According to r2SCAN+rVV10, cubic GeTe(110)/NaYS2(10-14) has an ideal work of separation (W_sep) of 0.431 J/m2, a shortest nearest-neighbor distance across the interface of 2.52 Å and an interface dipole potential of 0.560 eV.

At the r2SCAN+U+rVV10 level, Cs1 I8 Mg1 Mn2 in No. 148 shows a 3d-projected local density of states at the Fermi level per eV per manganese atom of 0.20 and a 5p-projected local density of states at the Fermi level per eV per iodine atom of 0.86.

At the r²SCAN level, CaCo2B2 in Fddd shows a spectral extent of optical hyperbolicity of 0.00 eV and a mean interband ε″ (800–2500 nm) of 31.

According to r2SCAN+rVV10, Cs1 Np1 Te5 Zr1 in No. 51 has a Fermi-level DOS including spin-orbit effects of 0.44 per eV per atom.